Calculated properties

[r2SCANh] Mn₆GePo₄ (P4/n): Eg (r2SCANh) = 0.93 eV, difference between the direct and fundamental band gaps (r2SCANh) = 0.00 eV